DFT results

Formula, Space group, Theory, Reflectance difference between polarizations at 633 nm [points], Average interband ε2 from 800 to 2500 nm, ⟨σ_abs⟩/V over the 700–1350 nm band for a small sphere in H₂O [μm² per μm³], ⟨σ_abs⟩/V over the 400–700 nm band for a small sphere in H₂O [μm² per μm³]
Sc₂HfN₃, Immm, DFT-r2SCAN, 6, 0.7, 21.8, 21.6